Calculated properties

According to PBEsol+DMFT at 600 K, orthorhombic CoNSr in Pbcm (double counting: following, kelvin: 600) has a proportion of states on the magnetic ions at the poorer edge of the DMFT band gap, defined as 0 if the gap is absent or set by a broad band of 0.0 %.
According to PBEsol+DMFT at 600 K, tetragonal FeO₆OsSr₂ (double counting: following, kelvin: 600) has a proportion of states on the magnetic ions at the poorer edge of the DMFT band gap, defined as 0 if the gap is absent or set by a broad band of 0.0 %.
At the PBEsol+DMFT at 600 K with a fixed double counting level, CoV2O4 in Fd-3m (double counting: fixed, kelvin: 600) shows a proportion of states on the magnetic ions at the poorer edge of the DMFT band gap, defined as 0 if the gap is absent or set by a broad band of 0.0 %.